Simulation summary

## ZnCdGe₂P₄ (I4̄, tetragonal)
r²SCAN results
incompressibility: 79 GPa

## GaZn₂LiSe₄ (I4̄2m, tetragonal)
r²SCAN results
incompressibility: 52 GPa